Simulation summary

With MS-B86bl, we obtain for Ga4NSb2As (I-42m, No. 121) a volume of the unit cell of 358.9 Å³ and a number of atoms in the cell of 16.
With r2SCAN+SOC, we obtain for HfZn3AlGa2 (C2/m, No. 12) a unit cell volume of 247.9 Å³ and a number of atoms in the cell of 14.
With r2SCAN+rVV10, we obtain for Cu2HgRuSe4 (P21) a volume of the unit cell of 1541 Å³, a number of formula units Z of 10 and a volume per atom of 19.26 Å³.
With r2SCAN, we obtain for BaAuIn4 (Cmcm, No. 63) a volume of the unit cell of 646.1 Å³ and a number of atoms in the cell of 24.
With r2SCAN, we obtain for CsReH7 (P4/mmm) a unit cell volume of 248.6 Å³, a number of formula units Z of 2 and a volume per atom of 13.81 Å³.
With HISS, we obtain for BeCdGe2P4 (I-4) a unit cell volume of 313.1 Å³ and a number of atoms in the cell of 16.
With PET-OMat-S (machine-learned potential), we obtain for In4As3Sb (Fmm2, No. 42) a cell volume V of 1002 Å³ and a number of atoms in the cell of 32.
Calculations on CaRh2O4 (Cmcm, No. 63) with PBEsol yield a cell volume (28 atoms) of 302.1 Å³.